DFT results

Q: What does r2SCAN shifted to the HSE06 gap+SOC give for CsNaBi (P-1)?
A: The refractive index at 589 nm in a direction 48° from the a axis is 2.13, the 589 nm refractive index along an indicatrix axis inclined at 18° to b is 2.88 and the principal refractive index at 589 nm (axis inclined 30° to c) is 2.90.

Q: What does r²SCAN give for CuNpSe2 (P21/c)?
A: The single-crystal elastic constant C11 is 84.7 GPa, the single-crystal elastic constant C12 is 46.2 GPa, the single-crystal elastic constant C13 is 43.7 GPa, the single-crystal elastic constant C22 is 134 GPa, the single-crystal elastic constant C23 is 45.1 GPa and the single-crystal elastic constant C33 is 118 GPa.

Task: estimate the r²SCAN result for ScNi2In2 (P-3m1).
Answer: Sc 3d partial density of states at the Fermi level per eV per Sc atom 0.39, Ni 3d partial density of states at the Fermi level per eV per Ni atom 0.28, In 5s partial density of states at the Fermi level per eV per In atom 0.024 and In 5p partial density of states at the Fermi level per eV per In atom 0.26

Q: What does r2SCAN+rVV10 give for orthorhombic AgAuSn<sub>2</sub>Se<sub>4</sub> (#42)?
A: The average volume of silver atoms by Bader partitioning is 23.3 Å^3, the average volume of gold atoms by Bader partitioning is 26.3 Å^3, the average volume of tin atoms by Bader partitioning is 24.1 Å^3 and the average volume of selenium atoms by Bader partitioning is 29.6 Å^3.

Q: What does HSE give for monoclinic La<sub>2</sub>LuRhO<sub>6</sub> (#14)?
A: The calculated VBM–CBM gap is 3.70 eV.

Q: What does r2SCAN+U give for monoclinic Cs<sub>2</sub>Ac<sub>2</sub>PuO<sub>6</sub> (#12)?
A: The plutonium 6d occupation number per atom is 1.4, the occupied Pu 6d band center relative to the valence band maximum is -2.80 eV, the plutonium 5f occupation number per atom is 4.8, the occupied Pu 5f band center relative to the valence band maximum is -1.14 eV, the oxygen 2p occupation number per atom is 4.8 and the occupied O 2p band center relative to the valence band maximum is -2.14 eV.

Q: What does r²SCAN give for SrGeO3 (C2/c) (at 300 K)?
A: The phonon frequency below which 50% of the heat is carried for a grain size of 100 nm is 69 1/cm and the phonon frequency below which 90% of the heat is carried for a grain size of 100 nm is 359 1/cm.

Task: estimate the r²SCAN result for ZrNi6Ga (P4/mmm).
Answer: zirconium 4d occupation number per atom 3.3, occupied Zr 4d band center relative to the Fermi level -3.08 eV, nickel 3d occupation number per atom 8.9, occupied Ni 3d band center relative to the Fermi level -1.91 eV, gallium 4s occupation number per atom 1.3 and occupied Ga 4s band center relative to the Fermi level -7.53 eV

Q: What does r²SCAN give for tetragonal BaAl<sub>4</sub>Sb<sub>2</sub>O<sub>12</sub> (#87)?
A: The thermal pressure coefficient along the a axis at 300 K is 2.7 MPa/K, the compressive thermal stress along b per unit temperature rise in a fixed cell at 300 K is 2.7 MPa/K and the c-axis thermal pressure coefficient at 300 K is 3.3 MPa/K.

Task: estimate the PET-MAD-S 1.6+D3(BJ) (machine-learned potential) result for tetragonal Mg<sub>3</sub>SeTe<sub>2</sub> (#119).
Answer: lowest optical-branch frequency at the BZ center (negative for an imaginary mode) 52.82 1/cm, average lattice thermal conductivity at 300 K 11.09 W/(m·K), lattice thermal conductivity κ<sub>⊥</sub> (normal to c) at 300 K 12.24 W/(m·K) and directionally averaged lattice thermal conductivity at 300 K without isotope scattering 11.69 W/(m·K)

Q: What does r2SCAN+rVV10 give for monoclinic Pr<sub>5</sub>C<sub>2</sub>Br<sub>9</sub> (#14)?
A: The average volume of praseodymium atoms by Bader partitioning is 21.1 Å^3, the average volume of carbon atoms by Bader partitioning is 16.7 Å^3 and the average volume of bromine atoms by Bader partitioning is 37.6 Å^3.

Q: What does r²SCAN give for Zr(O2)(SO4) (Pnma)?
A: The energy above the convex hull is 91 meV per atom, the cohesive energy is 5.23 eV/atom and the calculated density is 3.28 g/cm³.

Q: What does r²SCAN give for Co2WSi3 (P-4m2) (remark: doubtful: the gap is so narrow that the bands may be inverted)?
A: The hole effective mass (harmonic mean over directions) is 0.404 m0.

Q: What does r²SCAN give for orthorhombic Cr<sub>5</sub>Rh<sub>6</sub>Ga (#71)?
A: The resistivity × MFP, worst axis is 19.8 ×10⁻¹⁶ Ω m².

Task: estimate the r2SCAN+rVV10 result for monoclinic C<sub>16</sub>H<sub>13</sub>ClOS (#9).
Answer: shear modulus G 4.6 GPa, Young's modulus E 12.2 GPa, Poisson's ratio ν 0.33, calculated density 1.47 g/cm³, bulk modulus 11.7 GPa and elastic anisotropy (universal index) 2.4

Task: estimate the r2SCAN+rVV10 with HSE06 band edges result for substitutional aluminum on the hafnium site (Al<sub>Hf</sub>) in CdI2-type HfSe<sub>2</sub> (optimal growth conditions for forming the defect).
Answer: formation energy (charge 0, Fermi level at VBM) 1.00 eV and formation energy (charge -1, Fermi level at VBM) 1.02 eV

Task: estimate the r2SCAN+rVV10 result for monoclinic TlGeAsTe<sub>3</sub> (#11).
Answer: As-site V<sub>zz</sub> -4.06 ×10²¹ V/m², As quadrupolar asymmetry parameter η<sub>Q</sub> 0.39, abs(C<sub>Q</sub>) for As 30.5 MHz and maximum arsenic nuclear quadrupole resonance (NQR) frequency 15.6 MHz

Q: What does r²SCAN give for Mg5Pt3 (C2/m)?
A: The intraband plasma frequency is 4.48 eV, the square root of the mean-square Fermi velocity is 6.58 ×10⁵ m/s, the product of resistivity and mean free path is 17.3 ×10⁻¹⁶ Ω m², the minimum unscreened plasma frequency is 4.31 eV, the maximum plasma frequency is 4.77 eV and the best-axis ρλ is 15.5 ×10⁻¹⁶ Ω m².

Task: estimate the r2SCAN+U result for cubic SrCr<sub>3</sub>Ti<sub>4</sub>O<sub>12</sub> (#204).
Answer: hydrostatic pressure coefficient of the energy gap -2.4 meV/GPa, calculated V(dE_g/dV) 0.53 eV, calculated direct-gap volume deformation potential a<sub>V</sub> 0.46 eV, d ln M/d ln V 0.15 and bulk modulus 218 GPa

Q: What does r²SCAN give for a (331)-oriented surface of marshite (CuI)?
A: The E<sub>surf</sub> is 0.19 J/m².

Task: estimate the the free ion's multiplets result for trigonal Cs2PrTe2I (P-3m1).
Answer: effective magnetic moment of the free f ion at 300 K 3.6 Bohr magnetons

Task: estimate the r2SCAN+U+rVV10 result for monoclinic KAgMnCl<sub>4</sub> (#11).
Answer: formation energy per atom -1.47 eV/atom

Q: What does r²SCAN give for a (0001)-oriented hexagonal Sc<sub>3</sub>Ru<sub>3</sub>GeP<sub>2</sub> surface (#189) (Ru<sub>3</sub>P<sub>2</sub>-terminated, with Sc<sub>3</sub>Ge beneath)?
A: The work function is 4.90 eV.

Q: What does r2SCAN+U shifted to the HSE06 gap give for tetragonal CeAsO<sub>4</sub> (#141)?
A: The direct-transition absorption onset at α = 1 × 10⁴ cm⁻¹ is 5.55 eV, the calculated onset–gap separation (E<sub>onset</sub> − E<sub>gap</sub>) is 1.98 eV, the direct-transition absorption onset at α = 10 × 10⁴ cm⁻¹ is 7.19 eV, the direct-transition absorption coefficient α(589 nm) is 0.00 per μm and the theoretical maximum power conversion efficiency of a 0.5 μm thick solar cell from direct absorption is 0.1 %.

Task: estimate the r²SCAN result for orthorhombic Ca<sub>3</sub>LaB<sub>24</sub> (#65).
Answer: density of states at the Fermi level 0.053 per eV per atom

Task: estimate the r²SCAN result for a (01-15)-oriented rhombohedral Fe<sub>2</sub>Ir<sub>3</sub> surface (#166).
Answer: E<sub>surf</sub> 2.26 J/m²

Task: estimate the r2SCAN+rVV10 result for rhombohedral CsNpTeSe (#160).
Answer: magnetic moment 0.00 Bohr magnetons per atom

Q: What does r2SCAN+rVV10 give for monoclinic FeRu<sub>2</sub>S<sub>6</sub> (#14) (without spin polarization)?
A: The formation energy per atom is -0.67 eV/atom.

Q: What does HSE give for tetragonal GaRhMoO<sub>6</sub> (#102)?
A: The calculated VBM–CBM gap is 1.51 eV.

Task: estimate the r2SCAN+rVV10 with HSE06 band edges result for a native magnesium interstitial (Mg<sub>i</sub>) in wurtzite MgTe (#186) (optimal growth conditions for forming the defect).
Answer: formation energy (charge +2, Fermi level at VBM) -2.42 eV, formation energy (charge +1, Fermi level at VBM) -0.33 eV, formation energy (charge 0, Fermi level at VBM) 2.35 eV, formation energy (charge -1, Fermi level at VBM) 5.95 eV and formation energy (charge -2, Fermi level at VBM) 9.64 eV

Task: estimate the r²SCAN result for Zr2VRh (P4/mmm).
Answer: magnetic moment 0.00 Bohr magnetons per atom

Task: estimate the r²SCAN result for tetragonal LaCoRh<sub>2</sub>B (#123).
Answer: formation energy per atom -0.49 eV/atom